First-principles data

La4O4Se2S in Amm2 | DFT-HSE06 | calculated minimum direct band gap: 2.53 eV | calculated band gap with SOC: 2.47 eV
Cr₂ZrSiC₄ in #156 | MACE-MPA-0 (machine-learned potential) | elastic tensor component C44: 56.73 GPa | Voigt-Reuss-Hill Poisson ratio ν_VRH: 0.323
Na(C₂H₅O₂N)(NO₃) in #9, holes | r2SCAN + SOC | maximum power factor per unit relaxation time (PF/τ) at 300 K: 8.0 ×10¹⁰ W/(m K² s) | maximum power factor per unit relaxation time (PF/τ) at 600 K: 10 ×10¹⁰ W/(m K² s) | maximum power factor per unit relaxation time (PF/τ) at 900 K: 10 ×10¹⁰ W/(m K² s)
Rh₂FeTa in #123 | DFT-r2SCAN | bulk modulus: 243 GPa
Cu₂Pt₉Mo in #123 | DFT-r2SCAN | color coordinate L*: 87 | CIELAB red-green coordinate a*: 2 | colour coordinate b*: 2 | C* value in CIELAB color space: 3
Ge₃P₄ in #215 | DFT-r2SCAN | modulus of rigidity (G): 48 GPa | E: 116 GPa
AuCu₅Pd₆ in #65 | DFT-r2SCAN | average QTAIM atomic volume of Pd: 15.6 Å^3 | average QTAIM atomic volume of Cu: 11.1 Å^3 | average QTAIM atomic volume of Au: 16.9 Å^3
BaAuIn in P-62m | DFT-r2SCAN | hyperbolic window width: 0.00 eV | mean imaginary dielectric constant ε₂ due to interband transitions at wavelengths of 800 to 2500 nm: 35
GaCoMn₂ in #44 | DFT-r2SCAN | average frequency weighted by the Mn partial VDOS: 201 cm⁻¹ | average frequency weighted by the Co partial VDOS: 191 cm⁻¹ | average frequency weighted by the Ga partial VDOS: 171 cm⁻¹
Ni₁₂VSc₃ in #123 | DFT-r2SCAN | electric field gradient Vzz at V: -0.74 ×10²¹ V/m² | EFG asymmetry parameter η at the V site: 0.00 | V quadrupolar coupling constant CQ (absolute value): 0.929 MHz | position of the highest-frequency peak in the vanadium NQR spectrum: 0.199 MHz
Al₁₂Cr, (001) thin film, approximately 8 Å thick | HSEsol | degree of spin polarisation around EF: 30.13 % | max. atomic spin moment ms: 2.894 μB
Al₄Ir₅RuMo₂ in #139 | DFT-HSE06 | density of states N(E) averaged over approximately EF ± 0.4 eV: 0.206 states/eV per atom